DFT results

| Crystal | Space group | Case | Theory | Remark | Result | expt. |
|---|---|---|---|---|---|---|
| Sr₂Au₃Zn₆ | P6̄2m | - | r2SCAN | - | bare intraband plasma frequency ħω_p 4.83 eV; smallest principal Drude plasma energy ħω_p 4.40 eV; lowest plasmon energy 8.95 eV; Q_LSP (−ε′/ε″) at 633 nm 1.0; αs (opaque sample) 25 %; visible light transmittance of a 10 nm film 28 % | - |
| RbHfF₅ | Cmce | - | r2SCAN | - | Fröhlich α (electrons) 11.5; mean longitudinal optical phonon energy 41 meV | - |
| CuCr₂(P₂O₇)₂ | P2₁/c | - | r²SCAN+U | - | absolute value of the nuclear quadrupole coupling constant of chromium 5.09 MHz; highest nuclear quadrupole resonance frequency of chromium 2.57 MHz | - |
| CaBr2·6H2O | P321 | - | r2SCAN | - | Kurtz–Perry effective second-harmonic generation coefficient dKP 0.16 pm/V; maximum SHG coefficient d for parallel pump and harmonic polarizations 0.23 pm/V; Miller's rule coefficient Δ 0.041 pm/V | - |
| MgCrF₄ | C2/c | - | r²SCAN+U | - | cell volume per atom 12 Å3/atom | - |
| cubic SrZrO₃(110)/orthorhombic MgTe₂O₅(001) junction | - | - | r²SCAN+rVV10 with HSE06 band edges | - | VBM of the film relative to the substrate -1.94 eV; CBM of the film relative to the substrate -0.358 eV | - |
| Ru₃Ge | Pnma | - | r2SCAN | - | density ρ 11.29 g/cm^3; decomposition energy (negative if stable) 226 meV/atom; cohesive energy of the solid 5.60 eV atom⁻¹; density of states at the Fermi level 0.96 per eV per atom | - |
| Ca₃Zn | Pnma | - | r2SCAN | - | real part of the dielectric constant at a wavelength of 633 nm -9.0; dielectric loss factor ε″ at 633 nm wavelength 5.4 | - |
| SmPt₂Si₂ | P4/nmm | (100) slab, SmPt₂Si₂-terminated, with SmPt₂Si₂ beneath | r2SCAN | - | work function φ 4.2 eV | - |
| Au(111) on LiF(110) (rock salt structure) | - | - | r²SCAN+rVV10 with HSE06 band edges | - | Schottky barrier to the conduction band 6.98 eV | - |
| Ga₆Al₂NP₇ | Cm | neutral aluminum self-interstitial, cell size N_atoms = 48 | LDA | - | calculated ε(lowest unoccupied) − ε(highest occupied) 0.000 eV | - |
| Ba₄Sb₂SiSe₁₁ | Cmc2₁ | - | r²SCAN+rVV10 | - | distance to the convex hull 0.0 meV/atom; cohesive energy of the solid 4.05 eV atom⁻¹; density ρ 5.29 g/cm^3; ΔHf (incl. SOC) -1.321 eV atom⁻¹ | Ba4Sb2SiSe11 (orthorhombic): density = 5.291 g/cm³ (170 K, X-ray density) |
| Ta₂Ru₅P | Pbam | - | r2SCAN | - | Ta 5d electron count per atom (filled states) 3.7; centroid of the occupied Ta 5d PDOS (EF = 0) -3.41 eV; Ru 4d electron count per atom (filled states) 7.3; centroid of the occupied Ru 4d PDOS (EF = 0) -2.88 eV; P 3p electron count per atom (filled states) 3.4; centroid of the occupied P 3p PDOS (EF = 0) -5.39 eV | - |
| La₂Cu₂Sn | Cmmm | - | r2SCAN | - | interband contribution to ε2 at 3 eV 11; interband contribution to ε2 at 5 eV 6.9 | - |
| Sc₂GeSe | R3̄m | - | r2SCAN | - | rms vibrational amplitude of scandium along a single axis at T = 298 K 0.079 angstrom; rms vibrational amplitude of germanium along a single axis at T = 298 K 0.073 angstrom; rms vibrational amplitude of selenium along a single axis at T = 298 K 0.076 angstrom | - |
| La₂Pd₂Pt₆Sb | Amm2 | - | r2SCAN | - | enthalpy of formation -0.9 eV atom⁻¹ | - |
| 3C-Ag(100)/tetragonal Ba₂SnO₄(001) | - | - | r²SCAN+rVV10 with HSE06 band edges | this method failed a lab check: a barrier's change between two metals on one substrate | Schottky barrier to the conduction band 1.78 eV; Schottky barrier to the valence band 2.64 eV | - |
| SrAg2HgBr6 | R3 | - | r²SCAN+rVV10 | - | hole effective mass in the ab plane 1.6 m_e; mh* along c 1.2 m_e | - |
| VMnCoPt | Pmmm | - | r2SCAN | - | saturation magnetic polarisation Js 0.61 T; spin polarisation P(EF) -79 % | - |
| TaN-terminated ε-Fe2N-structured Ta₂N(1̄21̄1)–Os(0001) interface | - | - | r²SCAN+rVV10 | - | interface separation energy 5.12 J/m2; work of adhesion (lesser of the work of separation and twice the metal surface energy) 5.12 J/m2; equilibrium contact angle 66.1 deg; interlayer distance at the interface 2.18 angstrom | - |
| ErSi | Pnma | - | r2SCAN | metallic, and in good metals electrons carry most of the heat | K/G 1.33; longitudinal speed of sound 5.06 km s⁻¹; shear wave velocity 3.09 km s⁻¹; average acoustic velocity 3.42 km s⁻¹; ΘD 370 K; theoretical minimum κL 0.83 W/(m·K) | - |
| rock-salt SrO | Fm3̄m | +0.8% isotropic strain within the (001) plane | r²SCAN+D3(BJ)-ATM | - | static relative permittivity 17 | unstrained SrO (Fm-3m): static permittivity = 13 |
| Ba₃Rh₈B₆ | Fmmm | - | r2SCAN | - | interband contribution to ε2 at 0.5 eV 25; interband contribution to ε2 at 0.75 eV 27; interband contribution to ε2 at 1 eV 30; interband contribution to ε2 at 1.25 eV 25; interband contribution to ε2 at 1.5 eV 18; interband contribution to ε2 at 2 eV 18 | - |
| Ag₄Au₇Ga | P1̄ | - | r2SCAN | - | Vzz(Ga) 16.8 ×10²¹ V/m²; asymmetry parameter of the electric field gradient at Ga 0.51; absolute value of the nuclear quadrupole coupling constant of gallium 69.3 MHz; highest nuclear quadrupole resonance frequency of gallium 36.1 MHz | - |
| ZrCo₃Al₂ | P4/mmm | - | r2SCAN | - | lightness (L*) 76; a* value -1; b* coordinate in CIELAB colour space 4; CIELAB chroma 4 | - |
| SrPtAl₉ | P6₃/mmc | - | r2SCAN | - | volume-normalised absorption cross-section of a small spherical particle in water over 400–700 nm 8.6 μm²/μm³; volume-normalised absorption cross-section of a small spherical particle in water over 700–1350 nm 3.3 μm²/μm³ | - |
| zinc-blende GeSi | F-43m | Au on Ge's site, in the growth that favours it most | r²SCAN with HSE06 band edges | further charges may be stable | formation energy in the 0 charge state with the Fermi level at the valence band maximum 1.39 eV; formation energy in the -1 charge state with the Fermi level at the valence band maximum 1.91 eV; formation energy in the -2 charge state with the Fermi level at the valence band maximum 2.94 eV; formation energy in the -3 charge state with the Fermi level at the valence band maximum 4.47 eV | - |
| Rb₄Ag₂BiAs | Amm2 | - | r²SCAN + SOC | - | magnitude of the valence-band spin splitting 130 meV; spin-splitting parameter α of the valence band 0.81 eV Å; CB spin splitting 8 meV; k-linear conduction-band spin-splitting coefficient 0.35 eV Å | - |
| Ti6MoFe5 | Cmmm | - | r2SCAN | - | Ti–Fe nearest-neighbor distance 2.58 angstrom; Ti–Mo nearest-neighbor distance 2.63 angstrom | - |
| Pb₀.₁₂₁Cd₀.₈₇₉Te | F4̄3m | randomly substituted solid solution | r²SCAN+rVV10 | The cell didn't keep the structure that is given, since its atoms moved up to 1.0 Å from their sites and it was strained by 4%, so its values are those of a distorted form | alloy mixing energy E_mix 11.3 meV/atom; alloy interaction parameter 0.212 eV per shared site; density ρ 5.95 g/cm^3; volume in excess of the Vegard's law prediction -2.3 % | - |
| Lu₃Th | P6₃/mmc | - | r2SCAN | - | bulk elastic modulus 47 GPa | - |
| PdSiF₆ | R3̄m | - | PBEsol | - | mean density of states in a window of roughly ±0.2 eV centred on EF 1.388 states/eV per atom | - |